Calculated properties

- KGe3SbO9 (P-6c2): DFT (r2SCAN) energy above hull 19 meV/atom, cohesive energy 4.71 eV/atom, density 4.10 g/cm³, formation energy with spin-orbit coupling -1.808 eV/atom
- plutonium(III) phosphate monazite: DFT (r2SCAN) energy above hull 0.0 meV/atom, cohesive energy 6.10 eV/atom, density 7.62 g/cm³, formation energy with spin-orbit coupling -3.075 eV/atom [expt.: density = 7.55 g/cm³ (monoclinic)]
- Sn3GeSe4 (Pm): r2SCAN+rVV10 energy above hull 14 meV/atom, cohesive energy 3.56 eV/atom, density 5.88 g/cm³, formation energy with spin-orbit coupling -0.397 eV/atom
- ThSn2F8 (C2/m): r2SCAN+rVV10 energy above hull 43 meV/atom, cohesive energy 5.17 eV/atom, density 6.40 g/cm³, formation energy with spin-orbit coupling -3.310 eV/atom
- Y3Ag3HfSe8 (R-3m): r2SCAN+rVV10 energy above hull 50 meV/atom, cohesive energy 4.79 eV/atom, density 6.24 g/cm³, formation energy with spin-orbit coupling -1.401 eV/atom
- DyAgTe2 (P-421m): r2SCAN+rVV10 (remark: 4f levels left out) energy above hull 0.0 meV/atom, density 7.52 g/cm³, formation energy with spin-orbit coupling -1.064 eV/atom [expt.: density = 7.5 g/cm³ (tetragonal, AgGdTe2 type, X-ray)]
- Ga4Al2O9 (P-3c1): DFT (r2SCAN) energy above hull 20 meV/atom, cohesive energy 5.41 eV/atom, density 5.70 g/cm³
- LiMnBr4 (P-1): r2SCAN+U+rVV10 energy above hull 38 meV/atom, density 4.15 g/cm³
- CmSi3N5 (P212121): DFT (r2SCAN) energy above hull 14 meV/atom, cohesive energy 6.03 eV/atom, density 6.41 g/cm³, net moment 0.00 μB per formula unit, formation energy with spin-orbit coupling -1.388 eV/atom
- EuMg(CO3)2 (R-3): DFT (r2SCAN) energy above hull 13 meV/atom, cohesive energy 5.91 eV/atom, density 4.30 g/cm³
- (H3O)2SiF6·2H2O (P21/c): r2SCAN+rVV10 energy above hull 0.0 meV/atom, cohesive energy 3.94 eV/atom, density 2.05 g/cm³
- KMgP (P4/nmm): DFT (r2SCAN) energy above hull 0.0 meV/atom, cohesive energy 2.79 eV/atom, density 2.09 g/cm³
- cesium nitrate (CsNO3) (P31): DFT (r2SCAN) energy above hull 0.0 meV/atom, cohesive energy 3.87 eV/atom, density 3.69 g/cm³ [expt.: density = 3685 kg/m³, or 3.685 g/cm³ (298 K)]
- Sr2Bi2O2Se3 (C2/m): DFT (r2SCAN) energy above hull 0.0 meV/atom, cohesive energy 4.07 eV/atom, density 6.42 g/cm³, formation energy with spin-orbit coupling -1.621 eV/atom
- Rb2CaHgF6 (Fm-3m): DFT (r2SCAN) energy above hull 8 meV/atom, cohesive energy 3.87 eV/atom, density 4.81 g/cm³, formation energy with spin-orbit coupling -2.933 eV/atom
- Cu2SiSe3 (Cc): DFT (r2SCAN) energy above hull 19 meV/atom, cohesive energy 3.69 eV/atom, density 5.25 g/cm³ [expt.: density = 5.237 g/cm³ (β, monoclinic, X-ray density)]